Calculated properties

Bi2 O5 V1 (Cmc2$_{1}$, orthorhombic) by r2SCAN meta-GGA (remark: the magnetic order is undecided) => magnetic moment per atom 0.12 μ_B/atom
cubic sodium selenoantimonate by r2SCAN meta-GGA => magnetic moment per atom 0.00 μ_B/atom
F9 Pb3 Rb2 Tl1 (Amm2, orthorhombic) by r2SCAN meta-GGA => magnetic moment per atom 0.00 μ_B/atom
Al1 Er1 F6 (Imma, orthorhombic) by DFT (PBE) (remark: 4f moments left out) => magnetic moment per atom 0.00 μ_B/atom
Cd7 Cl2 Se6 (Pm, monoclinic) by r2SCAN+rVV10 => magnetic moment per atom 0.00 μ_B/atom
Al1 Rh1 Si1 (Pnma, orthorhombic) by r2SCAN meta-GGA => magnetic moment per atom 0.00 μ_B/atom
C2 Gd1 Ru6 Sc1 (Fm$\bar{3}$m, cubic) by r2SCAN meta-GGA => magnetic moment per atom 0.70 μ_B/atom
LiPbF3 (P4mm) by r2SCAN+rVV10 => magnetic moment per atom 0.00 μ_B/atom
F7 Pb1 Sc1 Sn1 (P4/nmm, tetragonal) by r2SCAN+rVV10 => magnetic moment per atom 0.00 μ_B/atom
CsCd4As3 (P4/mmm) by r2SCAN meta-GGA => magnetic moment per atom 0.00 μ_B/atom
Ba3SbI3 (Pmma) by r2SCAN+rVV10 => magnetic moment per atom 0.00 μ_B/atom
Bi1 Sb1 Sr1 (P2$_{1}$/m, monoclinic) by r2SCAN+rVV10 => magnetic moment per atom 0.00 μ_B/atom